* KZnGaAs$_{2}$ (space group Pnma), (010) surface: r2SCAN+rVV10 surface energy per unit area 0.6 J/m^2
* YRe4Si2 (space group P42/mnm), (001) surface, 4.1 Å film: PET-MAD-S 1.6 (machine-learned potential) surface energy per unit area 3.0 J/m^2
* Se$_{9}$S (space group P3$_{1}$21), (01$\bar{1}$1) surface: r2SCAN+rVV10 (remark: may be polar) surface energy per unit area 0.2 J/m^2
* PdAl (space group P213), (201) surface: r2SCAN surface energy per unit area 1.7 J/m^2
* CaFeOSe (space group Pnma), (001) surface, outermost layer Ca, subsurface Se: r2SCAN surface energy per unit area 0.7 J/m^2
* AuScW2O8 (space group P2/c), (011) surface: r2SCAN surface energy per unit area 0.5 J/m^2
* BaSn$_{2}$O$_{3}$ (space group C2/c), (110) surface, slab thickness = 15.0 Å: r2SCAN surface energy per unit area 0.5 J/m^2
* Pd$_{2}$AuZn (space group Fm$\bar{3}$m), (110) surface, slab thickness = 11.0 Å: r2SCAN surface energy per unit area 1.3 J/m^2
* Mn$_{2}$FeGe (space group F$\bar{4}$3m), (110) surface, outermost layer Mn$_{2}$FeGe, subsurface Mn$_{2}$FeGe: r2SCAN surface energy per unit area 1.5 J/m^2
* Sr$_{2}$Zn$_{3}$As$_{2}$O$_{2}$ (space group I4/mmm), (118) surface: r2SCAN surface energy per unit area 0.8 J/m^2
* (010)-oriented (NH₄)₆Tl₃Mg₈RuF₂₇ surface (space group P1): r2SCAN surface energy per unit area 0.7 J/m^2
* Cd3MnTe4 (space group Pmm2), (010) surface: r2SCAN surface energy per unit area 0.3 J/m^2
* Ti$_{3}$Ru$_{3}$AsP$_{2}$ (space group P$\bar{6}$2m), (11$\bar{2}$1) surface: r2SCAN+rVV10 surface energy per unit area 1.9 J/m^2
* Y$_{2}$Ge$_{2}$O$_{7}$ (space group P2$_{1}$/c), (100) surface: r2SCAN surface energy per unit area 1.1 J/m^2
* MgMnCu2S4 (space group I-42m), (100) surface, 5.3 Å film: LDA (remark: doubtful: it includes the strain energy of another functional's geometry) surface energy per unit area 1.1 J/m^2
* NiZn3 (space group I4/mmm), (213) surface, no spin: r2SCAN surface energy per unit area 1.4 J/m^2
* MgAu (space group I41/amd), (116) surface: r2SCAN surface energy per unit area 0.8 J/m^2
* Mg$_{5}$Hf$_{3}$ (space group P4/mmm), (110) surface, slab thickness = 8.8 Å: MS0 (remark: doubtful: it includes the strain energy of another functional's geometry) surface energy per unit area 1.2 J/m^2
* Ag$_{2}$GeTeS$_{2}$ (space group Imm2), (011) surface: r2SCAN+rVV10 (remark: may be polar) surface energy per unit area 0.6 J/m^2
* Sc$_{5}$TiAs$_{6}$ (space group C2/m), (010) surface, slab thickness = 11.4 Å: HSE06 (remark: doubtful: it includes the strain energy of another functional's geometry) surface energy per unit area 1.4 J/m^2
* Hf2Co7 (space group Fmmm), (012) surface: r2SCAN surface energy per unit area 2.6 J/m^2
* LiIrF$_{6}$ (space group R$\bar{3}$), (01$\bar{1}$5) surface: r2SCAN surface energy per unit area 0.2 J/m^2
* Rb$_{2}$LiDyBr$_{6}$ (space group Fm$\bar{3}$m), (110) surface, outermost layer a half layer of Br, subsurface Rb$_{2}$LiDyBr$_{2}$: r2SCAN+rVV10 surface energy per unit area 0.2 J/m^2
* KCo$_{2}$Te$_{2}$ (space group Cmcm), (001) surface: r2SCAN surface energy per unit area 0.3 J/m^2
* Rb$_{2}$Pb(SeO$_{3}$)$_{2}$ (space group R$\bar{3}$m), (01$\bar{1}$2) surface: r2SCAN+rVV10 surface energy per unit area 0.3 J/m^2
* Ru$_{7}$Co (space group P$\bar{6}$m2), (11$\bar{2}$0) surface, slab thickness = 4.0 Å: MACE-MPA-0 (machine-learned potential) surface energy per unit area 3.0 J/m^2
* Ni$_{6}$IrCu (space group P$\bar{6}$m2), (0001) surface: r2SCAN surface energy per unit area 2.1 J/m^2
* NiAs-type ScTe, (20$\bar{2}$1) surface: PBEsol surface energy per unit area 0.8 J/m^2
* AlZr$_{4}$N$_{3}$ (space group P6$_{3}$/mmc), (10$\bar{1}$0) surface: r2SCAN surface energy per unit area 1.8 J/m^2
* SnN$_{2}$Se$_{2}$ (space group C2/m), (100) surface, outermost layer Se, subsurface N: r2SCAN+rVV10 surface energy per unit area 0.3 J/m^2
* Ta$_{4}$WC$_{5}$ (space group C2/m), (100) surface, slab thickness = 9.0 Å: r2SCAN surface energy per unit area 3.2 J/m^2
* LiLaO$_{2}$ (space group P2$_{1}$/c), (10$\bar{1}$) surface: r2SCAN surface energy per unit area 1.0 J/m^2